DFT results

VAlGaF6 [P312, #149] (at 300 K) was studied in r2SCAN+U, where its 50% thermal conductivity accumulation frequency at 100 nm grain size equals 101 1/cm and its 90% thermal conductivity accumulation frequency at 100 nm grain size equals 292 1/cm.

Within r²SCAN, SnAl4O7 [Pmn21, #31] (at 300 K) is found to have a 50% thermal conductivity accumulation frequency at 100 nm grain size of 76 1/cm and a 90% thermal conductivity accumulation frequency at 100 nm grain size of 351 1/cm.

Mn2Rb3Br2Cl5 [I4/mmm, #139] (at 300 K) was studied in r2SCAN+U+rVV10, where its 50% thermal conductivity accumulation frequency at 100 nm grain size equals 48 1/cm and its 90% thermal conductivity accumulation frequency at 100 nm grain size equals 181 1/cm.

InBa3S4Cl [I4/mcm, #140] (at 300 K) was studied in r2SCAN+rVV10, where its 50% thermal conductivity accumulation frequency at 100 nm grain size equals 42 1/cm and its 90% thermal conductivity accumulation frequency at 100 nm grain size equals 150 1/cm.

Within r2SCAN+U, MnBiCa2O6 [Cmc21, #36] (at 300 K) is found to have a 50% thermal conductivity accumulation frequency at 100 nm grain size of 49 1/cm and a 90% thermal conductivity accumulation frequency at 100 nm grain size of 373 1/cm.

Within r2SCAN+U, PtFeNa4O6 [C2, #5] (at 600 K) is found to have a 50% thermal conductivity accumulation frequency at 100 nm grain size of 83 1/cm and a 90% thermal conductivity accumulation frequency at 100 nm grain size of 226 1/cm.

CsMnP [P4/nmm] (at 300 K) was studied in r2SCAN+rVV10, where its 50% thermal conductivity accumulation frequency at 100 nm grain size equals 52 1/cm and its 90% thermal conductivity accumulation frequency at 100 nm grain size equals 167 1/cm.

Within r2SCAN+rVV10, Bi3Se4Br [C2/m, #12] (at 600 K) is found to have a 50% thermal conductivity accumulation frequency at 100 nm grain size of 27 1/cm and a 90% thermal conductivity accumulation frequency at 100 nm grain size of 80 1/cm.

Within r²SCAN, SnPtSe [P213, #198] (at 300 K) is found to have a 50% thermal conductivity accumulation frequency at 100 nm grain size of 56 1/cm and a 90% thermal conductivity accumulation frequency at 100 nm grain size of 106 1/cm.

SnGeS2 [Pmc21, #26] (at 300 K) was studied in r2SCAN+rVV10, where its 50% thermal conductivity accumulation frequency at 100 nm grain size equals 61 1/cm and its 90% thermal conductivity accumulation frequency at 100 nm grain size equals 125 1/cm.

Within r²SCAN, SnMg2GeP4 [I-4, #82] (at 300 K) is found to have a 50% thermal conductivity accumulation frequency at 100 nm grain size of 71 1/cm and a 90% thermal conductivity accumulation frequency at 100 nm grain size of 175 1/cm.

Within r2SCAN+U, CrAl2O5 [C2/c, #15] (at 300 K) is found to have a 50% thermal conductivity accumulation frequency at 100 nm grain size of 152 1/cm and a 90% thermal conductivity accumulation frequency at 100 nm grain size of 368 1/cm.